TaSiAs [P4/nmm, no. 129] / r2SCAN meta-GGA / volumetric mass density: 9.78 g/cm³ / energy above the convex hull of competing phases: -49 meV atom⁻¹ / cohesive energy per atom: 5.68 eV/atom / electronic DOS g(E_F): 0.24 per eV per atom
TaZnN₂ [Pmma, no. 51] / r2SCAN meta-GGA / volumetric mass density: 8.74 g/cm³ / energy above the convex hull of competing phases: 150 meV atom⁻¹ / cohesive energy per atom: 5.50 eV/atom / electronic DOS g(E_F): 0.07 per eV per atom
amorphous B50Si50 oxynitride with 23% N / r2SCAN+rVV10 (remark: a learned potential made the glass) / gravimetric density: 2.206 g/cm³ / Young's modulus: 69.029 GPa / mean cation coordination number: 3.472 / avg. bond length: 1.545 angstrom / energy of formation: -2.282 eV/atom
TbAg₈K₅F₃₂ [P422, no. 89] / HSE06 hybrid DFT / volumetric mass density: 3.85 g/cm³ / energy above the convex hull of competing phases: -3 meV atom⁻¹
GaRu₂Fe₂Nb₂Ti [P-4m2, no. 115] / DFT (PBEsol) / volumetric mass density: 9.27 g/cm³ / energy above the convex hull of competing phases: 99 meV atom⁻¹ / electronic DOS g(E_F): 0.57 per eV per atom
ZnCu₃Ti [Cmcm, no. 63] / r2SCAN+rVV10 / volumetric mass density: 8.00 g/cm³ / energy above the convex hull of competing phases: 22 meV atom⁻¹ / cohesive energy per atom: 3.92 eV/atom / electronic DOS g(E_F): 0.28 per eV per atom
ZnBeGe₂As₄ [P-42c, no. 112] / r2SCAN meta-GGA / volumetric mass density: 5.09 g/cm³ / energy above the convex hull of competing phases: 23 meV atom⁻¹ / cohesive energy per atom: 3.27 eV/atom
La3RhPd [P21/c] / r2SCAN meta-GGA / volumetric mass density: 7.30 g/cm³ / energy above the convex hull of competing phases: 28 meV atom⁻¹ / cohesive energy per atom: 4.95 eV/atom / electronic DOS g(E_F): 0.84 per eV per atom
Al₃P₂N [P-4m2, no. 115] / r2SCAN meta-GGA / volumetric mass density: 2.641 g/cm³ / average distance from each atom to its closest neighbor: 2.187 angstrom / a-axis lattice constant: 3.647 angstrom / c-axis lattice parameter: 14.84 angstrom / average N-site bond length (4 nearest neighbors): 2.003 angstrom
Ir₄ZrHf₂Mg [R-3m, no. 166] / r2SCAN meta-GGA (remark: elastically unstable) / volumetric mass density: 15.1 g/cm³
amorphous B₂₂.₁Si₉.₂Y₆.₉O₆₁.₈ / r2SCAN+rVV10 (remark: a learned potential made the glass) / gravimetric density: 2.855 g/cm³ / Young's modulus: 69.5 GPa / mean cation coordination number: 4.02 / avg. bond length: 1.735 angstrom / energy of formation: -2.89 eV/atom
CrIn₂O₃ [P-3, no. 147] / r2SCAN+U / volumetric mass density: 6.41 g/cm³ / energy above the convex hull of competing phases: 63 meV atom⁻¹ / electronic DOS g(E_F): 0.08 per eV per atom
barium orthotitanate [P6₂22, no. 180] / r2SCAN meta-GGA / volumetric mass density: 4.64 g/cm³ / energy above the convex hull of competing phases: 106 meV atom⁻¹ / cohesive energy per atom: 6.05 eV/atom; vs lab value: Ba2TiO4 (P21/c): density = 5.3 g/cm³ (pycnometric)
NiPt₂PdSiGe [P3m1, no. 156], m/n superlattice, m = 3, n = 3 / r2SCAN meta-GGA / volumetric mass density: 12.39 g/cm³ / average distance from each atom to its closest neighbor: 2.417 angstrom / a-axis lattice constant: 3.955 angstrom / c-axis lattice parameter: 19.47 angstrom / average distance d_avg from Ge to the 7 nearest atoms: 2.461 angstrom / average distance d_avg from Si to the 7 nearest atoms: 2.427 angstrom
amorphous Si₂₅.₂Ti₃.₉P₃.₆O₆₇.₃ / r2SCAN+rVV10 (remark: a learned potential made the glass) / gravimetric density: 2.355 g/cm³ / Young's modulus: 59.657 GPa / mean cation coordination number: 4.086 / avg. bond length: 1.643 angstrom / energy of formation: -2.921 eV/atom
CuAu-ordered GaInP₂ / r2SCAN meta-GGA / volumetric mass density: 4.47 g/cm³ / energy above the convex hull of competing phases: 28 meV atom⁻¹ / cohesive energy per atom: 3.43 eV/atom
Hf3Mo2Si4 [P212121] / r2SCAN meta-GGA / volumetric mass density: 9.65 g/cm³ / energy above the convex hull of competing phases: 25 meV atom⁻¹ / cohesive energy per atom: 6.18 eV/atom / electronic DOS g(E_F): 0.44 per eV per atom
CdMgSi₂Sb₄ [I-4, no. 82] / r2SCAN meta-GGA / volumetric mass density: 4.67 g/cm³ / energy above the convex hull of competing phases: 78 meV atom⁻¹ / cohesive energy per atom: 2.84 eV/atom
Bi₃Ni₃Ti₂ [Cmcm, no. 63] / r2SCAN+rVV10 / volumetric mass density: 9.01 g/cm³ / energy above the convex hull of competing phases: 137 meV atom⁻¹ / cohesive energy per atom: 4.20 eV/atom / electronic DOS g(E_F): 0.47 per eV per atom
Cd₅OS₄ [P2₁, no. 4] / r2SCAN+rVV10 / volumetric mass density: 5.13 g/cm³ / energy above the convex hull of competing phases: 35 meV atom⁻¹ / cohesive energy per atom: 3.04 eV/atom
AuPt₂O₆ [Pnnm, no. 58] / r2SCAN meta-GGA / volumetric mass density: 11.37 g/cm³ / energy above the convex hull of competing phases: 110 meV atom⁻¹ / cohesive energy per atom: 3.85 eV/atom
Pt₁₁SiS₂₄ [R-3, no. 148] / rev-vdW-DF2 / volumetric mass density: 7.34 g/cm³ / energy above the convex hull of competing phases: 4 meV atom⁻¹
Sc2Te3 [Immm] / r2SCAN+rVV10 / volumetric mass density: 5.23 g/cm³ / cohesive energy per atom: 4.59 eV/atom; vs lab value: Sc2Te3 (hexagonal): density = 5.29 g/cm³ (298 K); Sc2Te3 (phase not stated): cohesive energy = 4.38 eV per atom (heats of formation)
La₄Te₃S [R-3m, no. 166] / r2SCAN meta-GGA / volumetric mass density: 6.31 g/cm³ / energy above the convex hull of competing phases: 17 meV atom⁻¹ / cohesive energy per atom: 5.15 eV/atom / electronic DOS g(E_F): 0.55 per eV per atom